SrPdGaSi2 (#119)
functional: r²SCAN
plasma frequency ωp: 4.55 eV
rms band velocity at the Fermi level: 7.98 ×10⁵ m/s
bulk resistivity × electron mean free path: 19.4 ×10⁻¹⁶ Ω m²
min. plasma freq.: 3.62 eV
largest intraband plasma frequency: 4.95 eV
ρλ product along the best axis: 17.2 ×10⁻¹⁶ Ω m²